r2SCAN+U predicts that Fe(SeO3)F (P21/c) has an elastic constant C46 of 2.3 GPa.